{"compound": "Ba4AsTe2Cl", "space_group": "P2/m", "method": "r²SCAN+rVV10", "energy above hull (E_hull) [meV atom⁻¹]": 32, "cohesive energy [eV/atom]": 4.33, "density [g/cm³]": 4.82, "spin-orbit-corrected formation energy per atom [eV/atom]": -2.039}
{"compound": "monoclinic Sr2ScMoO6", "space_group": "C2/m", "method": "r²SCAN+U", "energy above hull (E_hull) [meV atom⁻¹]": 0.0, "density [g/cm³]": 5.30}
{"compound": "trigonal ScInTeO6", "space_group": "P312", "method": "r2SCAN", "energy above hull (E_hull) [meV atom⁻¹]": 92, "cohesive energy [eV/atom]": 4.91, "density [g/cm³]": 5.86, "spin-orbit-corrected formation energy per atom [eV/atom]": -2.038}
{"compound": "Rb3Sn2Br4Cl3", "space_group": "Imm2", "method": "r²SCAN+rVV10", "energy above hull (E_hull) [meV atom⁻¹]": 64, "cohesive energy [eV/atom]": 3.15, "density [g/cm³]": 3.47, "spin-orbit-corrected formation energy per atom [eV/atom]": -1.536}
{"compound": "rhombohedral HgGa4Sb4Te", "space_group": "R3m", "method": "r²SCAN+rVV10", "energy above hull (E_hull) [meV atom⁻¹]": 15, "cohesive energy [eV/atom]": 2.85, "density [g/cm³]": 6.15, "spin-orbit-corrected formation energy per atom [eV/atom]": -0.196}
{"compound": "tetragonal La2ZrN2Te2", "space_group": "I4/mmm", "method": "r2SCAN", "energy above hull (E_hull) [meV atom⁻¹]": 75, "cohesive energy [eV/atom]": 5.75, "density [g/cm³]": 6.73, "spin-orbit-corrected formation energy per atom [eV/atom]": -1.792}
{"compound": "Ca4SnBiH", "space_group": "Cmcm", "method": "r²SCAN+rVV10", "energy above hull (E_hull) [meV atom⁻¹]": 17, "cohesive energy [eV/atom]": 3.33, "density [g/cm³]": 4.26, "spin-orbit-corrected formation energy per atom [eV/atom]": -0.858}
{"compound": "monoclinic Np2NCl3", "space_group": "C2/m", "method": "r²SCAN+U", "energy above hull (E_hull) [meV atom⁻¹]": 0.0, "density [g/cm³]": 6.54}
{"compound": "monoclinic CaSnV2O8", "space_group": "C2/m", "method": "r2SCAN", "energy above hull (E_hull) [meV atom⁻¹]": 2, "cohesive energy [eV/atom]": 5.70, "density [g/cm³]": 3.81, "spin-orbit-corrected formation energy per atom [eV/atom]": -2.576}
{"compound": "monoclinic Er5C2Br9", "space_group": "P21/c", "method": "r²SCAN+rVV10", "remark": "4f levels left out", "energy above hull (E_hull) [meV atom⁻¹]": 0.0, "density [g/cm³]": 6.02}
{"compound": "orthorhombic KMnAlF6", "space_group": "Pnma", "method": "r²SCAN+U", "energy above hull (E_hull) [meV atom⁻¹]": 0.0, "density [g/cm³]": 3.24}
{"compound": "triclinic Mn12O7F17", "space_group": "P1", "method": "r²SCAN+U", "energy above hull (E_hull) [meV atom⁻¹]": 41, "density [g/cm³]": 4.33}
{"compound": "triclinic CrV(P2O7)2", "space_group": "P1", "method": "r²SCAN+U", "energy above hull (E_hull) [meV atom⁻¹]": 27, "density [g/cm³]": 2.97}
{"compound": "monoclinic Rb2Mg2SeS2", "space_group": "C2/m", "method": "r²SCAN+rVV10", "energy above hull (E_hull) [meV atom⁻¹]": 44, "cohesive energy [eV/atom]": 3.53, "density [g/cm³]": 3.02}
{"compound": "orthorhombic Cu2ZnSiSe2S2", "space_group": "Fmm2", "method": "r2SCAN", "energy above hull (E_hull) [meV atom⁻¹]": 14, "cohesive energy [eV/atom]": 3.68, "density [g/cm³]": 4.73}
{"compound": "TlPm(SO4)2", "space_group": "C2/m", "method": "r2SCAN", "remark": "4f levels left out", "energy above hull (E_hull) [meV atom⁻¹]": 24, "density [g/cm³]": 4.26, "spin-orbit-corrected formation energy per atom [eV/atom]": -2.001}
{"compound": "rhombohedral Rb2Mn3Br8", "space_group": "R-3m", "method": "r²SCAN+U+rVV10", "energy above hull (E_hull) [meV atom⁻¹]": 46, "density [g/cm³]": 3.80}
{"compound": "cubic elpasolite Rb2NaHoF6", "method": "r2SCAN", "remark": "4f levels left out", "energy above hull (E_hull) [meV atom⁻¹]": 0.0, "density [g/cm³]": 4.60}
{"compound": "tetragonal KLiMnI4", "space_group": "I-4", "method": "r²SCAN+U+rVV10", "energy above hull (E_hull) [meV atom⁻¹]": 58, "density [g/cm³]": 3.71, "spin-orbit-corrected formation energy per atom [eV/atom]": -1.164}
{"compound": "Rb2Al2O(AsO4)2", "space_group": "P-1", "method": "r2SCAN", "energy above hull (E_hull) [meV atom⁻¹]": 21, "cohesive energy [eV/atom]": 4.90, "density [g/cm³]": 3.49}
{"compound": "orthorhombic Ca2MgSbAs", "space_group": "Cmc21", "method": "r²SCAN+rVV10", "energy above hull (E_hull) [meV atom⁻¹]": 11, "cohesive energy [eV/atom]": 3.59, "density [g/cm³]": 3.62, "spin-orbit-corrected formation energy per atom [eV/atom]": -1.166}
{"compound": "tetragonal NaCeF4", "space_group": "I41/amd", "method": "r²SCAN+U", "energy above hull (E_hull) [meV atom⁻¹]": 30, "density [g/cm³]": 4.50}
{"compound": "4H-barium manganite", "space_group": "P63/mmc", "measured": "BaMnO3 (β, hexagonal, P63/mmc): density 6.11 g/cm³ (X-ray density)", "method": "r²SCAN+U", "energy above hull (E_hull) [meV atom⁻¹]": 10, "density [g/cm³]": 6.26}
{"compound": "Pb4AlSb3O13", "space_group": "R3m", "measured": "Pb2Al0.5Sb1.5O6.5 (alloy, cubic, Fd-3m): density 8.45 g/cm³ (powder, calculated from X-ray cell)", "method": "r2SCAN", "energy above hull (E_hull) [meV atom⁻¹]": 0.0, "cohesive energy [eV/atom]": 4.55, "density [g/cm³]": 8.38, "spin-orbit-corrected formation energy per atom [eV/atom]": -1.651}
{"compound": "hexagonal Er3Co11B4", "space_group": "P6/mmm", "method": "r2SCAN", "energy above hull (E_hull) [meV atom⁻¹]": 31, "density [g/cm³]": 9.50, "total mag. moment w/o 4f contribution [μB per formula unit]": 10.44}
{"compound": "hexagonal K3Ta3O6(BO3)2", "space_group": "P-62m", "measured": "density 5.61 g/cm³ (single crystal, measured density)", "method": "r2SCAN", "energy above hull (E_hull) [meV atom⁻¹]": 0.0, "cohesive energy [eV/atom]": 6.51, "density [g/cm³]": 5.54, "spin-orbit-corrected formation energy per atom [eV/atom]": -2.866}
{"compound": "monoclinic Y3ReO8", "space_group": "P21/c", "method": "r2SCAN", "energy above hull (E_hull) [meV atom⁻¹]": 0.0, "cohesive energy [eV/atom]": 6.68, "density [g/cm³]": 6.66, "spin-orbit-corrected formation energy per atom [eV/atom]": -3.125}
{"compound": "monoclinic CsAgCrCl6", "space_group": "C2", "method": "r²SCAN+U+rVV10", "energy above hull (E_hull) [meV atom⁻¹]": 91, "density [g/cm³]": 3.05}
{"compound": "monoclinic RbK2CeCl6", "space_group": "P21/c", "method": "r²SCAN+U", "energy above hull (E_hull) [meV atom⁻¹]": 34, "density [g/cm³]": 2.52}
{"compound": "monoclinic CrAmO6", "space_group": "C2", "method": "r²SCAN+rVV10", "energy above hull (E_hull) [meV atom⁻¹]": 93, "cohesive energy [eV/atom]": 4.89, "density [g/cm³]": 5.97, "spin-orbit-corrected formation energy per atom [eV/atom]": -2.027}
{"compound": "monoclinic AgMg5O6", "space_group": "C2/m", "method": "r2SCAN", "energy above hull (E_hull) [meV atom⁻¹]": 86, "cohesive energy [eV/atom]": 4.79, "density [g/cm³]": 4.53}
{"compound": "monoclinic C3H12Ga2N2Se7", "space_group": "P21", "method": "r²SCAN+rVV10", "energy above hull (E_hull) [meV atom⁻¹]": 16, "cohesive energy [eV/atom]": 3.62, "density [g/cm³]": 3.40}